DFT results

When a neutral Ti vacancy in Ti10Ga6C (P-31m) (site 2d at 1/3 2/3 0.5, Ti-rich) is calculated with r2SCAN, the formation energy without structural relaxation is 2.47 eV and the net magnetic moment change Δμ is 1.2 Bohr magnetons.
When Ce3CuS6 (Cmc21) is calculated with r2SCAN, the magnetic moment per atom is 0.00 Bohr magnetons per atom.
When the hafnium nickel tin antimonide Hf10NiSnSb4 (I422) is calculated with r2SCAN, the main component V_zz of the EFG tensor at Ni is 4.91 ×10²¹ V/m², the EFG asymmetry (Ni) is 0.00, the absolute value of the nuclear quadrupole coupling constant of nickel is 19.2 MHz, the highest NQR transition frequency for Ni is 9.62 MHz, the main component V_zz of the EFG tensor at Sn is 7.93 ×10²¹ V/m² and the EFG asymmetry (Sn) is 0.00.
When Nb5RuIr4 (P4/mmm) is calculated with r2SCAN, the orbital-resolved DOS at E_F for Nb 4d (eV⁻¹ per Nb atom) is 0.96, the orbital-resolved DOS at E_F for Ru 4d (eV⁻¹ per Ru atom) is 0.99 and the orbital-resolved DOS at E_F for Ir 5d (eV⁻¹ per Ir atom) is 0.42.
When the cesium vanadium bromide Cs2VBr4 (I4/mmm) is calculated with r²SCAN+U+rVV10, the energy above the convex hull is 38 meV atom⁻¹ and the ρ_calc is 4.27 g/cm^3.
We ran r²SCAN+rVV10 shifted to the HSE06 gap on BaCaPI (R3m) and found that its refractive index extrapolated to infinite wavelength is 2.36, its ε_∞ is 5.59, its index of refraction at 589 nm is 2.67, its long-wavelength birefringence is 0.003, its birefringence (λ = 589 nm) is 0.054 and its direct absorption onset at α = 1 μm⁻¹ is 2.28 eV.
We ran r²SCAN+rVV10 on RbAgHfTeSeS (P21/m) and found that its absorptive part of the interband relative permittivity at 0.5 eV is 0.62, its absorptive part of the interband relative permittivity at 0.75 eV is 0.29, its absorptive part of the interband relative permittivity at 1 eV is 0.33, its absorptive part of the interband relative permittivity at 1.25 eV is 0.40, its absorptive part of the interband relative permittivity at 1.5 eV is 0.87 and its absorptive part of the interband relative permittivity at 2 eV is 1.8.
We ran r2SCAN on the Mg-Co-Pt compound Mg3CoPt12 (P4/mmm) and found that its main component V_zz of the EFG tensor at Co is -2.46 ×10²¹ V/m², its EFG asymmetry (Co) is 0.00, its absolute value of the nuclear quadrupole coupling constant of cobalt is 25.0 MHz and its highest NQR transition frequency for Co is 5.36 MHz.